{"compound": "TaVMoRu", "space_group": "P4mm", "method": "mBEEF", "unit cell volume [Å³]": 59.15, "number of atoms in the cell": 4}
{"compound": "Ca3RhIn", "space_group": "Fmmm", "method": "r2SCAN", "volume of the unit cell [Å³]": 1078, "number of formula units Z": 8}
{"compound": "Na3Ag2F5", "space_group": "Immm", "method": "PET-MAD-S 1.6 (machine-learned potential)", "volume of the conventional unit cell [Å³]": 269.6, "number of atoms in the cell": 20}
{"compound": "La3Si3Sb", "space_group": "Cmcm", "method": "r2SCAN", "unit-cell volume (140 atoms) [Å³]": 3781}
{"compound": "LaCu2O4", "space_group": "Ima2", "method": "r2SCAN+U", "volume of the conventional unit cell (Z = 4) [Å³]": 369.9, "volume per atom [Å³]": 13.21}
{"compound": "MoCo2", "space_group": "P6_3/mmc", "method": "PBEsol", "unit cell volume [Å³]": 138.8, "number of atoms in the cell": 12}
{"compound": "ThHf(CN2)N2", "space_group": "P3m1", "method": "r2SCAN", "volume of the conventional unit cell (7 atoms) [Å³]": 101.1}
{"compound": "CuInTe2", "space_group": "I-42d", "method": "HISS", "volume of the unit cell [Å³]": 482.9, "number of formula units Z": 4}